{"formula": "trigonal NiAgAs2 (nickel silver arsenide)", "sg": "P-3m1, #164", "xc": "r2SCAN", "D(E_F) [per eV per atom]": 0.33}
{"formula": "orthorhombic intermetallic CaAgAuZn2", "sg": "Imm2, #44", "xc": "r2SCAN", "D(E_F) [per eV per atom]": 0.35}
{"formula": "orthorhombic intermetallic Nb3Ru4Sn", "sg": "Pmma, #51", "xc": "r2SCAN", "D(E_F) [per eV per atom]": 0.84}
{"formula": "Ce4NbO10", "sg": "R-3m", "xc": "r2SCAN+U", "D(E_F) [per eV per atom]": 0.39}
{"formula": "cubic SrAu3Sc4O12 (strontium gold scandium oxide)", "sg": "Im-3, #204", "xc": "r2SCAN", "D(E_F) [per eV per atom]": 0.39}
{"formula": "MgZrRh4Zn2", "sg": "P4/mmm", "xc": "r2SCAN", "D(E_F) [per eV per atom]": 0.35}
{"formula": "cubic intermetallic VW", "sg": "Pm-3m, #221", "xc": "r2SCAN", "D(E_F) [per eV per atom]": 0.86}
{"formula": "orthorhombic intermetallic SrMg5Sn2", "sg": "Immm, #71", "xc": "r2SCAN", "D(E_F) [per eV per atom]": 0.28}
{"formula": "monoclinic intermetallic Mg8RhGa2", "sg": "C2/m, #12", "xc": "r2SCAN", "D(E_F) [per eV per atom]": 0.30}
{"formula": "Y3RhZn2", "sg": "Cmmm", "xc": "r2SCAN", "D(E_F) [per eV per atom]": 0.55}
{"formula": "trigonal Cr5S6", "xc": "r2SCAN", "D(E_F) [per eV per atom]": 0.49}
{"formula": "orthorhombic intermetallic La2Pd5Sn3", "sg": "Ibam, #72", "xc": "r2SCAN", "D(E_F) [per eV per atom]": 0.68}
{"formula": "SmZn3", "sg": "Pnma", "xc": "r2SCAN", "D(E_F) [per eV per atom]": 0.48}
{"formula": "Nb3Co8Al", "sg": "P3m1", "xc": "r2SCAN", "D(E_F) [per eV per atom]": 1.09}
{"formula": "tetragonal SrMgCuGe2 (strontium magnesium copper germanide)", "sg": "I-4m2, #119", "xc": "r2SCAN", "D(E_F) [per eV per atom]": 0.23}
{"formula": "orthorhombic intermetallic Y6Co2Pd", "sg": "Immm, #71", "xc": "r2SCAN", "D(E_F) [per eV per atom]": 0.90}
{"formula": "tetragonal intermetallic BaPd2Ga2", "sg": "I4/mmm, #139", "xc": "r2SCAN", "D(E_F) [per eV per atom]": 0.52}
{"formula": "monoclinic intermetallic Co3Ir2Pt2", "sg": "C2/m, #12", "xc": "r2SCAN", "D(E_F) [per eV per atom]": 0.86}
{"formula": "tetragonal SrPdAgSi2 (strontium palladium silver silicide)", "sg": "I-4m2, #119", "xc": "r2SCAN", "D(E_F) [per eV per atom]": 0.40}
{"formula": "hexagonal Nb3PSe3", "sg": "P6_3/m, #176", "xc": "r2SCAN", "D(E_F) [per eV per atom]": 0.43}
{"formula": "orthorhombic intermetallic La3Mg4Ga4", "sg": "Immm, #71", "xc": "r2SCAN", "D(E_F) [per eV per atom]": 0.32}
{"formula": "monoclinic HfTi2Ni2Pd2As4", "sg": "Pm, #6", "xc": "r2SCAN", "D(E_F) [per eV per atom]": 0.15}
{"formula": "La6CoIn2Ga", "sg": "R-3", "xc": "r2SCAN", "D(E_F) [per eV per atom]": 0.69}
{"formula": "rhombohedral NbSe2 (niobium selenide)", "sg": "R-3m, #166", "xc": "r2SCAN+rVV10", "D(E_F) [per eV per atom]": 0.64}
{"formula": "trigonal HfZr3Sn2C2 (hafnium zirconium tin carbide)", "sg": "P3m1, #156", "xc": "r2SCAN", "D(E_F) [per eV per atom]": 0.39}
{"formula": "orthorhombic intermetallic Mg5Pd2Au", "sg": "Pbam, #55", "xc": "r2SCAN", "D(E_F) [per eV per atom]": 0.28}
{"formula": "rhombohedral intermetallic LaMg2Au4Al", "sg": "R-3m, #166", "xc": "r2SCAN", "D(E_F) [per eV per atom]": 0.39}
{"formula": "tetragonal Ca2Ir3PdSi4 (calcium iridium palladium silicide)", "sg": "P-4m2, #115", "xc": "r2SCAN", "D(E_F) [per eV per atom]": 0.55}
{"formula": "hexagonal intermetallic Y2IrAl3", "sg": "P6_3/mmc, #194", "xc": "r2SCAN", "D(E_F) [per eV per atom]": 0.32}
{"formula": "tetragonal intermetallic Li4Ag4Al", "sg": "I4/mmm, #139", "xc": "r2SCAN", "D(E_F) [per eV per atom]": 0.32}
{"formula": "tetragonal intermetallic VNi4Pt4", "sg": "I4/mmm, #139", "xc": "r2SCAN", "D(E_F) [per eV per atom]": 0.72}
{"formula": "La6AgAl", "sg": "I4/mmm", "xc": "r2SCAN", "D(E_F) [per eV per atom]": 0.90}